First-principles data

Crystal & Space group & System & Functional & Remark & Result & experiment \\
\hline
arcanite (K$_2$SO$_4$) & - & - & HSE06+D3 & - & bulk modulus B$_0$ 37 GPa & - \\
triclinic C$_{18}$H$_4$F$_4$N$_4$S$_4$ & P$\bar{1}$, no. 2 & at 3 GPa & r2SCAN+D3(BJ) & - & theoretical minimum direct energy gap 1.415 eV & - \\
Ti$_5$Te$_4$(110) (I4/m) on a HfZrO$_4$(001) (P$\bar{1}$) [baddeleyite (001)] substrate & - & - & r2SCAN+rVV10 with HSE06 band edges & this method failed a lab check: a barrier's change between two metals on one substrate & Schottky barrier Φ$_n$ 0.88 eV; Schottky barrier Φ$_p$ 4.49 eV & - \\
hexagonal Y$_3$CrAl$_3$Ge$_2$ & P$\bar{6}$2m, no. 189 & - & r²SCAN & - & magnitude of e²qQ/h at the Ge site 38.1 MHz; position of the highest-frequency peak in the germanium NQR spectrum 6.34 MHz & - \\
LaMg2Cu9 & P63/mmc & - & r²SCAN & - & R(450 nm) 57 %; R(550 nm) 60 %; R(633 nm) 72 %; R(650 nm) 74 % & - \\
tetragonal CaCuSF & P4/nmm, no. 129 & substitutional Nd impurity at the Ca site & DD-RSH-CAM & further charges may be stable; 4f levels left out & ε(+1/0) − E$_v$ 3.12 eV; E$_c$ − ε(+1/0) 0.70 eV; ε(0/-1) − E$_v$ 3.79 eV; E$_c$ − ε(0/-1) 0.03 eV & - \\
monoclinic KCuCrSe$_3$ & P2$_1$/m, no. 11 & - & r²SCAN & - & free-carrier plasma frequency 1.87 eV; RMS Fermi velocity 3.43 ×10⁵ m/s; ρλ 50.0 ×10⁻¹⁶ Ω m²; lowest Drude plasma frequency 0.19 eV; largest intraband plasma frequency 2.82 eV; resistivity × MFP along the best axis 21.3 ×10⁻¹⁶ Ω m² & - \\
orthorhombic Nd$_3$GaO$_6$ & Cmc2$_1$, no. 36 & at 300 K & r²SCAN & - & lattice thermal conductivity κ$_L$ 4.7 W/(m K); isotopically pure lattice thermal conductivity 4.7 W/(m K); lattice thermal conductivity κ$_L$ for 100 nm grains 2.9 W/(m K); phonon thermal diffusivity 2.1 mm²/s; isochoric volumetric heat capacity 2.25 MJ/(m³ K); heat-capacity-weighted anharmonic linewidth (% of frequency) 2.1 & - \\
hexagonal Ni$_3$Pt & P6$_3$/mmc, no. 194 & - & r²SCAN & - & number of 3d electrons per nickel atom in filled states 8.8; DOS-weighted average of E − E$_F$ over occupied Ni 3d states -2.22 eV; number of 5d electrons per platinum atom in filled states 9.1; DOS-weighted average of E − E$_F$ over occupied Pt 5d states -3.93 eV & - \\
orthorhombic CdAlGeAs$_3$ & P222$_1$, no. 17 & - & r2SCAN+rVV10 & - & formation enthalpy -0.28 eV/atom & - \\
monoclinic YGaO$_3$ & C2/c, no. 15 & - & r²SCAN & - & rms displacement of Y along the a axis at 298 K 0.089 angstrom; rms displacement of Y along the b axis at 298 K 0.074 angstrom; √⟨u_c²⟩ of Y at 298 K 0.067 angstrom; rms displacement of Ga along the a axis at 298 K 0.067 angstrom; rms displacement of Ga along the b axis at 298 K 0.077 angstrom; √⟨u_c²⟩ of Ga at 298 K 0.070 angstrom & - \\
orthorhombic HfZrAlSi & Amm2, no. 38 & (110) slab & PBEsol & - & surface formation energy 1.95 J/m^2 & - \\
m-HfO$_2$ & - & +1.5% shear strain between [010] and [001] & HSE06 & - & theoretical VBM–CBM gap 5.70 eV & unstrained HfO2 (monoclinic, P21/c): band gap 6.0 eV (approximate) \\
NaBaP & P-62m & - & HSE06 with spin–orbit coupling & - & σ/τ (undoped, 900 K) 0.00026 ×10¹⁸ per Ω m s & - \\
tetragonal Zn$_3$S$_2$Te & I$\bar{4}$m2, no. 119 & - & PET-OMat-S (machine-learned potential) & - & V/N 23.1 Å³ per atom & - \\
cubic Zr$_2$IrCu & Fm$\bar{3}$m, no. 225 & - & r²SCAN & - & Im ε$_{inter}$ at ħω = 3 eV 7.9; Im ε$_{inter}$ at ħω = 5 eV 15 & - \\
Ag(001) on SiO2(0001) (quartz structure) & - & - & r2SCAN+rVV10 & this method failed a lab check: a work of adhesion's change between two substrates & work of separation W$_{sep}$ 0.320 J/m^2; work of adhesion (capped at twice the metal surface energy) 0.315 J/m^2; contact angle (CA) 139 ° & Ag on SiO2: work of adhesion 0.174 J/m² (1373 K, liquid metal, in He-5%H2, sessile drop) \\
HgCd3S4 & P-43m & - & r2SCAN+rVV10 & - & theoretical VBM–CBM gap 1.03 eV & - \\
monoclinic Ag$_2$Ga$_2$TeS$_3$ & C2, no. 5 & hole carriers & HSE06 with spin–orbit coupling & - & Seebeck coefficient at 300 K and a carrier concentration of 1e+18 cm⁻³ 484 μV K⁻¹; Seebeck coefficient at 300 K and a carrier concentration of 1e+19 cm⁻³ 296 μV K⁻¹; Seebeck coefficient at 300 K and a carrier concentration of 1e+20 cm⁻³ 168 μV K⁻¹; Seebeck coefficient at 300 K and a carrier concentration of 1e+21 cm⁻³ 101 μV K⁻¹ & - \\
monoclinic WO(P$_2$O$_7$) & C2/m, no. 12 & substitutional F impurity at the O site, site 4i at 0.01 0 0.76 & r2SCAN+rVV10 with HSE06 band edges & further charges may be stable; Its formation energy is below zero at every Fermi level, so either the crystal takes up this defect in bulk, or a competing phase that would limit it isn't listed & ZPL energy for hole capture by the 0 charge state 2.51 eV; reorganization energy for hole capture by the q = 0 defect 0.77 eV; ⟨ħω⟩ (h⁺ capture, initial q = 0) 120 meV; lower limit on the Huang–Rhys factor for hole capture by a center of charge 0 6.4; classical activation barrier to radiationless hole capture at a centre of charge 0 0.99 eV; peak photon energy emitted if hole capture by the 0 charge state is radiative 1.74 eV & - \\
high-temperature La$_2$WO$_6$ & - & vacancy on the O sublattice, site 2a at 0 0.01 0.54 & r2SCAN with HSE06 band edges & further charges may be stable & number of singly occupied orbitals in the +2 charge state 0.00; number of singly occupied orbitals in the +1 charge state 1 & - \\
orthorhombic Bi$_2$O$_3$ & Fdd2, no. 43 & - & r²SCAN & - & electronic dielectric permittivity ε$_{el}$ (r2SCAN meta-GGA) 5.41 & - \\
tetragonal Fe$_{11}$Co$_7$Al$_2$ & P4/mmm, no. 123 & - & r²SCAN & - & V/N 11.5 Å³ per atom & - \\
normal spinel MgAl$_2$O$_4$ & - & -3% biaxial strain in the (110) plane & PET-OMAD-S (machine-learned potential) & - & direction-averaged lattice contribution to the thermal conductivity at 300 K 36.73 W/(m K); isotropic average of the lattice thermal conductivity tensor at 300 K in the absence of isotopic disorder 37.24 W/(m K) & unstrained MgAl2O4 (Fd-3m): thermal conductivity 15 W/(m K) (ceramic) \\
orthorhombic LaWN$_3$ & Amm2, no. 38 & - & r²SCAN & - & R(450 nm) 36 %; R(550 nm) 32 %; R(633 nm) 30 %; R(650 nm) 30 % & - \\
Cu3Nb2O8 & P-1 & - & r²SCAN & - & E above hull 89 meV atom⁻¹; cohesive energy 5.46 eV/atom; mass density 4.88 g/cm³ & - \\
HfIr$_3$(111) (Pm$\bar{3}$m)/SrSb$_2$O$_6$(11$\bar{2}$0) (P$\bar{3}$1m) junction & - & - & r2SCAN+rVV10 & this method failed a lab check: work of separation & work of separation W$_{sep}$ 2.88 J/m^2 & - \\
monoclinic PmCuMgSe$_3$ & P2$_1$/m, no. 11 & - & r2SCAN shifted to the HSE06 gap & - & refractive index at 589 nm for light polarized at 31° to a 2.89; refractive index for 589 nm light polarised parallel to the b-axis 3.04; n(589 nm) at 18° from c 3.09 & - \\
monoclinic Ni(BF$_4$)F & C2/c, no. 15 & - & HSE06 & - & maximum absolute local magnetic moment on Ni (atomic-sphere integration) 1.75 μB & - \\
Y5O4(TeO3)2Br3 & C2/m & - & r²SCAN & - & V/N 17.4 Å³ per atom & - \\
cubic TaVRuGa & F$\bar{4}$3m, no. 216 & - & r²SCAN & - & V-site μ$_{spin}$ magnitude (incl. SOC) 2.23 μB; Ru-site μ$_{spin}$ magnitude (incl. SOC) 0.27 μB; net spin moment μ$_S$ from a spin-orbit calculation 2.94 μB per formula unit & - \\
orthorhombic HfSnO$_4$ & Cmmm, no. 65 & at 600 K & r²SCAN & - & lattice thermal conductivity κ$_L$ 15 W/(m K); isotopically pure lattice thermal conductivity 15 W/(m K); lattice thermal conductivity κ$_L$ for 100 nm grains 10 W/(m K); phonon thermal diffusivity 4.7 mm²/s; isochoric volumetric heat capacity 3.10 MJ/(m³ K); heat-capacity-weighted anharmonic linewidth (% of frequency) 2.5 & - \\